Computed values

Q: What does PET-MAD-S 1.6 (machine-learned potential) give for CoPt2Al4 (R-3m)?
A: The cell volume (hexagonal axes) is 307.2 Å³ and the number of atoms in the cell is 21.

Task: estimate the DFT (PBEsol) result for Y4RuNi3 (P4/mmm).
Answer: cell volume 149.1 Å³ and number of formula units Z 1

Q: What does DFT (r2SCAN) give for ThAuAl (P-62m)?
A: The cell volume is 203.9 Å³ and the number of formula units Z is 3.

Q: What does DFT (LDA) give for Pb2MgS3 (P-3m1)?
A: The cell volume (12 atoms) is 272.3 Å³ and the volume per atom is 22.69 Å³.

Task: estimate the DFT (PBEsol) result for TaAl2 (Cmmm).
Answer: cell volume (Z = 4) 189.8 Å³

Task: estimate the r²SCAN+rVV10 result for mercury diiodide (HgI2) (P-3m1).
Answer: cell volume (Z = 1) 108.5 Å³

Q: What does hybrid DFT (HSE06) give for Ga2AlBAs4 (P3m1)?
A: The cell volume (Z = 1) is 164.6 Å³ and the volume per atom is 20.57 Å³.

Q: What does DFT (r2SCAN) give for Li2MnUSe4 (P2/m)?
A: The cell volume is 176.3 Å³ and the number of formula units Z is 1.

Task: estimate the DFT (r2SCAN) result for FeTi4W2Si4N13 (P21/m).
Answer: cell volume (48 atoms) 484.8 Å³

Q: What does r²SCAN+D4 give for alpha-NaVO3 (C2/c)?
A: The cell volume (40 atoms) is 544.8 Å³.

Q: What does DFT (LDA) give for Sn2SiSe6 (R-3)?
A: The cell volume (hexagonal axes, Z = 3) is 631.1 Å³.

Q: What does DFT (PBEsol) give for IrCu (Cmmm)?
A: The cell volume is 52.90 Å³, the number of formula units Z is 2 and the volume per atom is 13.23 Å³.

Task: estimate the DFT (r2SCAN) result for Y2Ga2Sn2N (I4/mmm).
Answer: cell volume 301.1 Å³ and number of atoms in the cell 14

Q: What does DFT (PBEsol) give for CdPbF4 (P4/mmm)?
A: The cell volume (Z = 1) is 89.55 Å³.

Q: What does hybrid DFT (HSE06) give for K2HgSnTe4 (I-42m)?
A: The cell volume is 567.0 Å³ and the number of formula units Z is 2.

Task: estimate the DFT (PBE) result for ordered Zn0.5Hg0.5Se (P-4m2).
Answer: cell volume 107.6 Å³ and number of atoms in the cell 4

Task: estimate the DFT (r2SCAN) result for Dy2Ni2Sn (Immm).
Answer: cell volume (Z = 2) 196.1 Å³

Q: What does DFT (r2SCAN) give for ZrRhGe (Pnma)?
A: The cell volume (12 atoms) is 200.5 Å³.

Task: estimate the AM05 result for Ga2AlP3 (P63mc).
Answer: cell volume (Z = 2) 243.3 Å³

Q: What does DFT (PBEsol) give for HfAl (P-6m2)?
A: The cell volume (2 atoms) is 38.03 Å³ and the volume per atom is 19.01 Å³.

Task: estimate the SevenNet-0 (machine-learned potential) result for CoPtNi2Si4 (Pm).
Answer: cell volume (Z = 1) 102.7 Å³ and volume per atom 12.84 Å³

Q: What does DFT (r2SCAN) give for BaYbHf2O6 (Pmn21)?
A: The cell volume is 274.0 Å³ and the number of formula units Z is 2.

Task: estimate the PET-OMat-S (machine-learned potential) result for Ta2W3Nb2 (R-3m).
Answer: cell volume (hexagonal axes) 361.8 Å³, number of formula units Z 3 and volume per atom 17.23 Å³

Q: What does DFT (PBEsol) give for NbPt3 (P4/mmm)?
A: The cell volume is 61.80 Å³ and the number of formula units Z is 1.

Q: What does DFT (r2SCAN) give for HfTi5C3 (C2/m)?
A: The cell volume (36 atoms) is 493.2 Å³.

Q: What does DFT (PBE) give for tetragonal lead(II) titanate (P4mm) (remark: doubtful: it relaxed to a cell whose proportions differ from the given one's by over 8%)?
A: The cell volume (Z = 1) is 70.26 Å³ and the volume per atom is 14.05 Å³.

Task: estimate the DFT (r2SCAN) result for Gd3AlO6 (Cmc21).
Answer: cell volume 545.2 Å³ and number of atoms in the cell 40

Q: What does DFT (r2SCAN) give for Na3LiF4 (Cmmm)?
A: The cell volume is 178.4 Å³, the number of formula units Z is 2 and the volume per atom is 11.15 Å³.

Q: What does PBE0 give for dipotassium trimolybdate (K2Mo3O10) (C2/c)?
A: The cell volume (Z = 4) is 1024 Å³.

Task: estimate the PET-MAD-S 1.6 (machine-learned potential) result for Mg2GeSn (I4/mmm).
Answer: cell volume 167.1 Å³ and number of formula units Z 2

Q: What does rev-vdW-DF2 give for RbK2LuBr6 (R3)?
A: The cell volume (hexagonal axes) is 1158 Å³, the number of atoms in the cell is 30 and the volume per atom is 38.59 Å³.

Q: What does SevenNet-l3i5 (machine-learned potential) give for ordered Si0.5Ge0.25Sn0.25 (P3m1)?
A: The cell volume is 196.3 Å³ and the number of atoms in the cell is 8.